Computed values

Ti3Pd2PtIn3 (P-62m); r²SCAN+rVV10; net moment: 0.2 μB/atom
Sn6TaOF15 (Cc); DFT (r2SCAN); hole mass (along c): 2.0 m_e; hole mass (along a): 8.9 m_e; hole mass (along b): 20 m_e
iron vanadium selenide (Fe2VSe4) (C2/m); DFT (r2SCAN); net moment: 0.0 μB/atom
Ca-La-Ag compound CaLaAg2 (Fm-3m); DFT (r2SCAN); volume: 26 Å³/atom
La-Sc-Fe compound LaSc2Fe9 (R-3m); r²SCAN + SOC; magnetic anisotropy constant: -0.60 MJ/m³; magnetic anisotropy energy: -0.075 meV per magnetic atom; spin magnetisation: 1.23 T
barium diselenide (BaSe2) (C2/c), As atom occupying a Se lattice site; r²SCAN+rVV10 with HSE06 band edges; transition level above valence band (+1/0): 0.28 eV; transition level below conduction band (+1/0): 1.36 eV; transition level above valence band (0/-1): 1.15 eV; transition level below conduction band (0/-1): 0.49 eV
zirconium manganese silicide (Zr3Mn4Si4) (Immm); DFT (r2SCAN); elastic constant (C11): 240 GPa; elastic constant (C12): 78.3 GPa; elastic constant (C13): 65.1 GPa; elastic constant (C22): 210 GPa; elastic constant (C23): 51.1 GPa; elastic constant (C33): 286 GPa
RbMg2Cd2As3 (R-3m); r²SCAN+rVV10; mean Bader basin volume (Rb): 28.3 Å³; mean Bader basin volume (Mg): 7.3 Å³; mean Bader basin volume (Cd): 24.1 Å³; mean Bader basin volume (As): 39.1 Å³